First-principles data

LaYMn2Ru2P4 [C222, no. 21]
functional: HSE03
volume of the unit cell: 310.4 Å³
number of atoms in the cell: 20

Cu2Ni5 [C2/m]
functional: DFT (r2SCAN)
conventional cell volume: 150.8 Å³
number of atoms in the cell: 14
volume per atom: 10.77 Å³

AuIn [Cmmm, no. 65]
functional: PBE+D3
conventional cell volume (4 atoms): 83.65 Å³

ZrP2O6F2 [P-3m1]
functional: rVV10
volume of the unit cell (11 atoms): 152.8 Å³

ZrRhAu [P63/mmc]
functional: DFT (r2SCAN)
conventional cell volume: 104.3 Å³
number of atoms in the cell: 6

NaPbI3 [Pm-3m, no. 221]
functional: DFT (r2SCAN)
volume of the conventional unit cell (5 atoms): 252.0 Å³

LiZr2N3 [Cmcm, no. 63]
functional: DFT (r2SCAN)
unit-cell volume (Z = 4): 331.7 Å³

La2CrCu3P4 [P-4m2]
functional: WC
conventional cell volume (Z = 1): 166.2 Å³
volume per atom: 16.62 Å³